| crystal | symmetry | theory | remark | result |
|---|---|---|---|---|
| monoclinic Ge7S2Se5 | C2/m, #12 | GGA-PBE | - | unit cell volume 635.2 Å³; number of formula units Z 2 |
| hexagonal zinc telluride | P6_3mc, #186 | r²SCAN | - | unit cell volume 114.3 Å³; number of atoms in the cell 4; volume per atom 28.58 Å³ |
| triclinic Na3LuF6 | P-1, #2 | r²SCAN | - | unit cell volume (20 atoms) 250.0 Å³ |
| trigonal Ba2MgF6 | P-3m1, #164 | GGA-PBE | - | unit cell volume (Z = 1) 155.4 Å³ |
| orthorhombic Mn3SeTe2 | Imm2, #44 | SevenNet-0 (machine-learned potential) | - | unit cell volume (Z = 2) 361.6 Å³ |
| monoclinic Pb2GeSiO8 | C2/m, #12 | GGA-PBEsol | - | unit cell volume 269.7 Å³; number of formula units Z 2 |
| triclinic CsKC2N10O4 | P1, #1 | r²SCAN | - | unit cell volume 276.3 Å³; number of formula units Z 1; volume per atom 15.35 Å³ |
| orthorhombic Ba2CuP2 | Cmc2_1, #36 | PET-OMAD-S (machine-learned potential) | - | unit cell volume 565.5 Å³; number of formula units Z 4; volume per atom 28.28 Å³ |
| MgAl2O4 spinel | Fd-3m | PBE+D3 | - | unit cell volume (56 atoms) 533.7 Å³ |
| orthorhombic Mg3Zn5S3O2SeTe2 | Pmm2, #25 | r²SCAN | - | unit cell volume 328.4 Å³; number of atoms in the cell 16 |
| Ba2Nd2Zn2H | I-4 | r²SCAN+rVV10 | - | unit cell volume 825.4 Å³; number of atoms in the cell 28 |
| rhombohedral Mn3SeO6 | R3, #146 | GGA-PBEsol | - | unit cell volume (hexagonal axes, 30 atoms) 320.6 Å³; volume per atom 10.69 Å³ |
| tetragonal TaVSn2 | I4mm, #107 | vdW-DF3-opt1 | - | unit cell volume (Z = 2) 163.4 Å³ |
| tetragonal ZrTi3Au4In8 | I4/mmm, #139 | GGA-PBEsol | - | unit cell volume (32 atoms) 608.3 Å³ |
| Ga2TeSe | R3m | PET-OMAD-S+D3(BJ) (machine-learned potential) | - | unit cell volume (hexagonal axes) 304.6 Å³; number of atoms in the cell 12; volume per atom 25.38 Å³ |
| MoPdZn2 | P4/mmm | PET-OMat-S (machine-learned potential) | - | unit cell volume 58.62 Å³; number of atoms in the cell 4; volume per atom 14.65 Å³ |
| monoclinic La2TaNbO8 | Cm, #8 | SevenNet-0 (machine-learned potential) | - | unit cell volume 339.1 Å³; number of atoms in the cell 24 |
| orthorhombic Mg2IrO4 | Imma, #74 | r²SCAN | - | unit cell volume (Z = 4) 308.6 Å³; volume per atom 11.02 Å³ |
| hexagonal La2Sc2Si3 | P-6m2, #187 | PET-OMAD-S (machine-learned potential) | - | unit cell volume (Z = 1) 195.8 Å³ |
| Hg3STe2 | Imm2 | LAK | - | unit cell volume (Z = 2) 411.4 Å³ |
| orthorhombic Li2FeSe2 | Ibam, #72 | r²SCAN+rVV10 | - | unit cell volume 370.8 Å³; number of atoms in the cell 20; volume per atom 18.54 Å³ |
| BaV2CoO8 | P-3 | GGA-PBEsol | doubtful | unit cell volume (Z = 1) 162.6 Å³ |
| cubic Y12Ni6Sb | Im-3, #204 | r²SCAN | - | unit cell volume (38 atoms) 924.2 Å³ |
| monoclinic Sc2CoGaGe | C2/m, #12 | r²SCAN | - | unit cell volume 341.3 Å³; number of formula units Z 4 |
| Sc2Ga2SiO8 | C2/m | GGA-PBEsol | - | unit cell volume (26 atoms) 300.1 Å³ |
| monoclinic Cu(BF4)F | C2/c, #15 | r²SCAN+U | - | unit cell volume 340.2 Å³; number of formula units Z 4 |
| Au3La | Fm-3m | GGA-PBE | - | unit cell volume (16 atoms) 363.4 Å³; volume per atom 22.71 Å³ |
| In3AsSe3 | P3m1 | r²SCAN+rVV10 | - | unit cell volume (7 atoms) 196.8 Å³ |
| monoclinic FeTiAsSe2 | P2_1/m, #11 | r²SCAN+rVV10 | - | unit cell volume (Z = 4) 382.0 Å³ |
| HfAgZn | P-6m2 | SevenNet-0 (machine-learned potential) | - | unit cell volume 54.58 Å³; number of formula units Z 1; volume per atom 18.19 Å³ |
| trigonal PbTaSbO6 | P312, #149 | r²SCAN | - | unit cell volume (9 atoms) 132.0 Å³; volume per atom 14.67 Å³ |
| V2O(PO4) | I41/amd | r²SCAN | - | unit cell volume 359.0 Å³; number of formula units Z 4; volume per atom 11.22 Å³ |